Simulation summary

crystal; space group; case; method; energy relative to the unstrained cell [meV/atom]; uniaxial stress, positive in tension [GPa]
B2NAs; P-4m2; -1.5% uniaxial strain along [110]; revTPSS; 2.179; -4.785
6H-SiC; -; -0.8% uniaxial strain along [0001]; DFT (PBEsol); 1.136; -4.334